Task: estimate the r²SCAN result for cotunnite-type CaF2.
Answer: volume of the conventional unit cell (Z = 4) 148.0 Å³

Task: estimate the r2SCAN+rVV10 result for alpha-CdP2.
Answer: unit cell volume 277.1 Å³ and number of atoms in the cell 12

Q: What does HSE give for NaBeP (P4/nmm)?
A: The unit cell volume is 94.08 Å³ and the number of atoms in the cell is 6.

Task: estimate the GGA-PBE result for CrTiV3N5 (Imm2).
Answer: unit cell volume (40 atoms) 347.6 Å³

Q: What does LDA give for Ga4PAs3 (P3m1)?
A: The volume of the unit cell is 173.8 Å³ and the number of formula units Z is 1.

Q: What does PBE+D3(BJ) give for PbFCl-type BiOBr?
A: The cell volume is 125.7 Å³ and the number of formula units Z is 2.

Q: What does r²SCAN give for TiNbAlC (P-3m1)?
A: The unit cell volume (8 atoms) is 113.8 Å³.

Q: What does MACE-MPA-0 (machine-learned potential) give for NaLi2H3 (P-3m1)?
A: The unit cell volume (6 atoms) is 60.13 Å³ and the volume per atom is 10.02 Å³.

Q: What does rev-vdW-DF2 give for Ni3Sn4 (C2/m)?
A: The volume of the unit cell (14 atoms) is 252.3 Å³.

Task: estimate the r2SCAN+rVV10 result for Ti2NbSe6 (C2/m).
Answer: unit cell volume 407.7 Å³ and number of atoms in the cell 18

Q: What does MACE-MPA-0 (machine-learned potential) give for CaMgO4 (P21/c)?
A: The cell volume (12 atoms) is 138.7 Å³.

Q: What does HSE give for RbNa5As2 (Immm)?
A: The unit cell volume is 512.8 Å³ and the number of formula units Z is 2.